Simulation summary

tetragonal Li2CaSi2 (I4/mmm) by r2SCAN → conventional cell volume 196.0 Å³, number of atoms in the cell 10, volume per atom 19.60 Å³